Computed values

Q: What does r2SCAN shifted to the HSE06 gap give for AgCuNp<sub>2</sub>O<sub>8</sub> in P-1?
A: The real part of the refractive index at 589 nm with the electric field 45° off the b axis is 1.31, the n (λ = 589 nm, E at 45° to a) is 2.16 and the n(589 nm) at 17° from c is 2.79.

Task: estimate the r2SCAN meta-GGA result for CsFeO<sub>2</sub> in I-42d.
Answer: cell volume per atom 18 A^3/atom

Q: What does r2SCAN+rVV10 give for amorphous As27Ge19Te40Se14 (remark: a learned potential made the glass)?
A: The average Born effective charge of As is 0.52 e, the average Born effective charge of Ge is 2.12 e, the average Born effective charge of Se is -1.61 e and the average Born effective charge of Te is -0.83 e.

Q: What does r2SCAN meta-GGA give for YNi2Ge2 in P4/nmm?
A: The hyperbolic bandwidth is 0.00 eV and the interband ε<sub>2</sub> averaged over 800–2500 nm is 29.

Task: estimate the HSE06 hybrid DFT result for Cs2ZnGeS4 in Fddd.
Answer: calculated E<sub>g</sub>^dir 3.98 eV and bandgap calculated with spin–orbit coupling (SOC) 3.97 eV

Task: estimate the r2SCAN+rVV10 result for B<sub>0.301</sub>C<sub>0.699</sub>:H glass (7 at.% H, mass density 3.063 g cm⁻³) (remark: a learned potential made the glass; the glass is under strong stress; this method failed its lab check; its conductivities tend to be low).
Answer: diffuson thermal conductivity (Allen-Feldman) at 300 K 2.05 W/mK and 300 K thermal diffusivity 0.884 mm²/s

Q: What does r2SCAN meta-GGA give for Y<sub>2</sub>HfPd<sub>9</sub> in P4/mmm?
A: The imaginary part of the dielectric constant due to interband transitions at 0.5 eV is 15, the imaginary part of the dielectric constant due to interband transitions at 0.75 eV is 5.1, the imaginary part of the dielectric constant due to interband transitions at 1 eV is 10, the imaginary part of the dielectric constant due to interband transitions at 1.25 eV is 4.3, the imaginary part of the dielectric constant due to interband transitions at 1.5 eV is 4.4 and the imaginary part of the dielectric constant due to interband transitions at 2 eV is 24.

Task: estimate the r2SCAN meta-GGA result for Mn<sub>2</sub>IrSi in F-43m.
Answer: unscreened Drude plasma energy 3.17 eV, energy of the lowest plasmon mode 19.51 eV, solar-weighted absorptance of an optically thick sample 48 %, light transmittance τ<sub>v</sub> of a 10 nm layer 23 % and interband ε<sub>2</sub> averaged over 800–2500 nm 28

Task: estimate the r2SCAN+rVV10 result for Sr<sub>2</sub>ZnBi<sub>2</sub> in Cmc2<sub>1</sub>.
Answer: C44 14.6 GPa, C55 26.7 GPa and C66 32.6 GPa

Q: What does r2SCAN with HSE06 band edges give for the O<sub>F</sub> defect in La<sub>2</sub>NBr<sub>2</sub>F in Ibam (Δμ at the growth limit of lowest defect ΔH<sub>f</sub>) (remark: further charges may be stable)?
A: The formation energy (charge 0, Fermi level at VBM) is 1.60 eV and the formation energy (charge -1, Fermi level at VBM) is 2.40 eV.

Q: What does HSE06 hybrid DFT give for ScAu<sub>2</sub>NiB in P4/mmm?
A: The frequency of the lowest Γ-point optical mode (negative values denote imaginary frequencies) is -81.37 cm-1.

Task: estimate the r2SCAN+U result for double perovskite Ba<sub>2</sub>NiMoO<sub>6</sub> (331) (remark: may be polar).
Answer: E<sub>surf</sub> 1.2 J m-2

Task: estimate the r2SCAN meta-GGA result for Pb<sub>2</sub>Si<sub>3</sub> in C2/m (remark: metallic, and in good metals electrons carry most of the heat; the lattice part leaves out scattering by electrons, so may be too high).
Answer: frequency of the lowest Γ-point optical mode (negative values denote imaginary frequencies) 40.84 cm-1, orientation-averaged phonon thermal conductivity at 300 K 8.418 W/mK and mean κ<sub>lat</sub> of the monoisotopic crystal at T = 300 K 8.490 W/mK

Q: What does DFT (PBEsol) give for FeRh<sub>2</sub>Ge in Fm-3m?
A: The enthalpy of formation is -0.3 eV per atom.

Q: What does DFT (PBEsol) give for TaCoRh in C2/m (-1.5% biaxial (001) strain at constant perpendicular cell length) (remark: without LO-TO splitting)?
A: The maximum zone-center phonon frequency (no LO-TO splitting) is 267 cm-1.

Task: estimate the r2SCAN meta-GGA result for SrSbO<sub>2</sub>Br in Cmcm.
Answer: enthalpy of formation -2.2 eV per atom